First-principles data

CuAu-ordered AlGaN2 (P-4m2)
functional: PBE
conventional cell volume: 44.82 Å³
number of formula units Z: 1